Compound & Space group & System & Theory & Remark & Substitution energy E$_{sub}$ [eV] \\
\hline
Ti$_5$Si$_3$ & P6$_3$/mcm & cobalt substitutional on titanium ($\mathrm{Co_{Ti}}$) (15-fold site), on 1 of 20 sublattice sites & HSE & - & 2.51 \\
Ba$_2$SH$_2$ & P$\bar{3}$m1 & antimony substitutional on sulfur ($\mathrm{Sb_{S}}$), on 1 of 6 sublattice sites & GGA-PBEsol & - & 3.76 \\
UAs & Pm$\bar{3}$m & lead substitutional on arsenic ($\mathrm{Pb_{As}}$), on 1 of 16 sublattice sites & DFT-LDA & - & 2.47 \\
Ti$_2$InN MAX phase & - & magnesium substitutional on titanium ($\mathrm{Mg_{Ti}}$), on 1 of 16 sublattice sites & GGA-PBEsol & - & 1.58 \\
NiAl & I41/amd & Ga substituting for Al, 1 in 18 & HSE & - & 0.42 \\
ZnInSn & F$\bar{4}$3m & aluminum substitutional on zinc ($\mathrm{Al_{Zn}}$), on 1 of 8 sublattice sites & GGA-PBEsol & - & 0.16 \\
LaScRhSi$_2$ & I$\bar{4}$m2 & tin substitutional on silicon ($\mathrm{Sn_{Si}}$), on 1 of 10 sublattice sites & r²SCAN+SOC & - & 0.56 \\
GeSi$_{11}$ & R3 & aluminum substitutional on germanium ($\mathrm{Al_{Ge}}$), on 1 of 4 sublattice sites & r²SCAN & doubtful & 0.76 \\
hexagonal Ni$_3$N & - & zinc substitutional on nickel ($\mathrm{Zn_{Ni}}$), on 1 of 18 sublattice sites & r²SCAN+rVV10 & - & 0.20 \\
MnTe$_2$ & Cmcm & chromium substitutional on manganese ($\mathrm{Cr_{Mn}}$), on 1 of 8 sublattice sites & MACE-MPA-0 (machine-learned potential) & doubtful: it includes the strain energy of another functional's geometry & 0.22 \\
PuRu2Si2 & I4/mmm & In substituting for Si, 1 in 10 & GGA-PBEsol & - & 2.62 \\
Mg$_3$La$_4$Ag & P4/mmm & indium substitutional on silver ($\mathrm{In_{Ag}}$), on 1 of 4 sublattice sites & r²SCAN & - & -0.68 \\